## LiNb$_2$B$_6$ in P6/mmm, hexagonal
r2SCAN meta-GGA results
absorption of a small sphere in water (400 to 700 nm): 15 μm²/μm³
absorption of a small sphere in water (700 to 1350 nm): 4.9 μm²/μm³

## SrGa2S4 in Cccm, (023) surface, ending in half a plane of Ga2S2 over S
r2SCAN meta-GGA results
surface energy: 0.55 J/m²

## Fm-3m Rh(111) on P63/mmc WS2(0001)
r2SCAN+rVV10 results
shortest distance across: 2.34 Å
interface dipole: 0.47 eV

## double perovskite Ba$_2$NiOsO$_6$
r2SCAN meta-GGA results
states at Fermi level with spin-orbit coupling: 0.53 per eV per atom